First-principles data

Compound	Method	Remark	Result
SnS2/GaS bilayer	r2SCAN+rVV10 with HSE06 band edges	this method failed a lab check: barrier for holes	VBO (GaS relative to SnS2) 0.569 eV
CaI2/MoSTe bilayer	r2SCAN+rVV10 with HSE06 band edges	this method failed a lab check: barrier for holes	VBO (MoSTe relative to CaI2) 2.36 eV
antimonene/TeO2 bilayer	r2SCAN+rVV10 with HSE06 band edges	this method failed a lab check: barrier for holes	VBO (TeO2 relative to antimonene) -1.756 eV
WS2/ZrS2 bilayer	r2SCAN+rVV10 with HSE06 band edges	this method failed a lab check: barrier for holes	VBO (ZrS2 relative to WS2) -1.121 eV
MoSe2/MgAl2Se4 bilayer	r2SCAN+rVV10 with HSE06 band edges	this method failed a lab check: barrier for holes	VBO (MgAl2Se4 relative to MoSe2) 0.213 eV
SnSe2 on Bi2Te2Se	r2SCAN+rVV10 with HSE06 band edges	this method failed a lab check: barrier for holes	VBO (Bi2Te2Se relative to SnSe2) 0.775 eV
Mo0.75W0.25Te2 on PtTeS	r2SCAN+rVV10 with HSE06 band edges	unreliable, as it has next to no gap; this method failed a lab check: barrier for holes	VBO (PtTeS relative to Mo0.75W0.25Te2) -0.988 eV
BiITe on BiOBr	r2SCAN+rVV10 with HSE06 band edges	this method failed a lab check: barrier for holes	VBO (BiOBr relative to BiITe) -2.15 eV
CdPSe3/GeSe bilayer	r2SCAN+rVV10 with HSE06 band edges	this method failed a lab check: barrier for holes	VBO (GeSe relative to CdPSe3) 1.219 eV
MoSSe/antimonene bilayer	r2SCAN+rVV10 with HSE06 band edges	this method failed a lab check: barrier for holes	VBO (antimonene relative to MoSSe) 0.697 eV
PbBi2Te4/HfS3 bilayer	r2SCAN+rVV10 with HSE06 band edges	this method failed a lab check: barrier for holes	VBO (HfS3 relative to PbBi2Te4) -0.988 eV